First-principles data

Within r²SCAN, Au<sub>5</sub>Ag<sub>6</sub>Cu (space group Immm, orthorhombic) is found to have an imaginary part of the interband dielectric function at 0.5 eV of 33, an imaginary part of the interband dielectric function at 0.75 eV of 13, an imaginary part of the interband dielectric function at 1 eV of 11, an imaginary part of the interband dielectric function at 1.25 eV of 6.2, an imaginary part of the interband dielectric function at 1.5 eV of 3.0 and an imaginary part of the interband dielectric function at 2 eV of 1.5.
W<sub>4</sub>VTa<sub>3</sub> (space group P4/mmm, tetragonal) was studied in vdW-DF3-opt1, where its volume per atom equals 16.0 Å3/atom.